Simulation summary

Y2ScAlN4 (No. 25) was studied in DFT-LDA, where its cell volume V equals 110.3 Å³ and its number of formula units Z equals 1.
CsCl-type NbRu was studied in CHGNet 0.3.0 (machine-learned potential), where its cell volume V (Z = 1) equals 32.44 Å³.
CeInPaO6 (No. 63) was studied in r²SCAN+U, where its cell volume V equals 459.4 Å³, its number of atoms in the cell equals 36 and its volume per atom equals 12.76 Å³.
HfSnO4 (No. 31) was studied in r²SCAN-L, where its cell volume V equals 123.2 Å³ and its number of formula units Z equals 2.